Calculations on ordered PbTe₀.₇₅S₀.₂₅ (space group R3̄m) (temperature: 600, bands: hse06, carriers: holes, doping: 19) with AMSET without the carriers' screening of phonons (r²SCAN's bands fitted to HSE06's, with spin-orbit coupling) yield a p-type Seebeck coefficient S (10¹⁹ cm⁻³, 600 K, AMSET) of 239 μV/K, a p-type PF_max (AMSET, 600 K) of 24.7 μW/(cm K²), a p-type PF_max (AMSET, best axis, 600 K) of 25.0 μW/(cm K²), a p-type power factor anisotropy at 600 K (AMSET, best-axis peak over worst-axis value at the same doping) of 1.0 and a peak p-type ZT at 600 K with an assumed lattice thermal conductivity of 0.51.